Computed values

InHgAsSe (P4̄m2, No. 115) by DFT (PBE) → magnetic moment 0.00 μB per formula unit
NiMnTe₂O₈ (P3̄m1, No. 164) by DFT (PBEsol) (remark: another spin order may be lower) → magnetic moment 3.0 μB per formula unit
Sc2Ni2SnSb (P-4m2) by r2SCAN meta-GGA → magnetic moment 0.00 μB per formula unit
UCeLi₂F₈ (I4̄, No. 82) by r2SCAN+U → magnetic moment 4.00 μB per formula unit
dry ice (CO₂) by r2SCAN meta-GGA → magnetic moment 0.00 μB per formula unit
Au₃Nb₃Ti₃Mn₂Zr (Cmm2, No. 35) by DFT (PBEsol) (remark: another spin order may be lower) → magnetic moment 3.79 μB per formula unit
Na2LuF6 (P1) by r2SCAN meta-GGA → magnetic moment 0.00 μB per formula unit
TiCoO₃ (R3̄, No. 148) by PBEsol+SOC (remark: other calculations of this phase find no net moment) → magnetic moment 3.00 μB per formula unit
Co5Si (Cmmm) by MS-B86bl → magnetic moment 7.13 μB per formula unit
Sn₂Mn₂Ba₅Te₃ (I4/mmm, No. 139) by r2SCAN meta-GGA → magnetic moment 0.00 μB per formula unit
ReNaCl₆ (R3̄, No. 148) by MS-B86bl (remark: another spin order may be lower) → magnetic moment 2.00 μB per formula unit
MnMg₃O₄ (Pmmm, No. 47) by PBEsol+SOC → magnetic moment 0.00 μB per formula unit
MnSn2TaO8 (Imm2) by DFT (PBEsol) (remark: doubtful: the cell isn't fully relaxed; another spin order may be lower) → magnetic moment 4.00 μB per formula unit
Ni₂AgRbF₆ (Fm3̄m, No. 225) by r2SCAN+U → magnetic moment 0.00 μB per formula unit
MnCo2In (Fm-3m) by rSCAN (remark: other calculations of this phase find no net moment) → magnetic moment 5.72 μB per formula unit
Pb₂CoPtO₆ (R3̄, No. 148) by HSE06 hybrid DFT (remark: another spin order may be lower) → magnetic moment 3.15 μB per formula unit
Ca₂SrO₃ (I4/mmm, No. 139) by r2SCAN meta-GGA → magnetic moment 0.00 μB per formula unit
CoMgGe₂O₆ (C2/c, No. 15) by r2SCAN+U → magnetic moment 0.00 μB per formula unit
KMn₅Se₆O₁₈ (C2/c, No. 15) by r2SCAN+U → magnetic moment 0.00 μB per formula unit
Pd₆RhCr (P4/mmm, No. 123) by r2SCAN+rVV10 (remark: doubtful) → magnetic moment 0.00 μB per formula unit
LiAlSe2 (Pna21) by r2SCAN+D4 → magnetic moment 0.00 μB per formula unit
CoAg (P-6m2) by SCAN (remark: another spin order may be lower) → magnetic moment 1.76 μB per formula unit
MnPt₂Ni₉ (P4/mmm, No. 123) by DFT (PBE) (remark: another spin order may be lower) → magnetic moment 9.91 μB per formula unit
Pt₃VS₃Se₅ (P3m1, No. 156) by optB86b-vdW (remark: another spin order may be lower) → magnetic moment 1.17 μB per formula unit
W₇O₂₆P₂ (P321, No. 150) by r2SCAN+U → magnetic moment 0.00 μB per formula unit
SbTeI (Pnma) by rev-vdW-DF2 → magnetic moment 0.00 μB per formula unit
wurtzite AlP (P6₃mc, No. 186) by r2SCAN+rVV10 → magnetic moment 0.00 μB per formula unit
NiCo₂Ca₂Ge₅ (Ibam, No. 72) by r2SCAN meta-GGA → magnetic moment 0.00 μB per formula unit
Mn₂CrV₃P₆O₂₄ (P1, No. 1) by r2SCAN+U → magnetic moment 0.00 μB per formula unit
SnMnO₄ (Cmmm, No. 65) by r2SCAN+U → magnetic moment 0.00 μB per formula unit
NiSiAs (P2₁/c, No. 14) by r2SCAN meta-GGA → magnetic moment 0.00 μB per formula unit
delafossite AlCuO₂ (R3̄m, No. 166) by r2SCAN+rVV10 → magnetic moment 0.00 μB per formula unit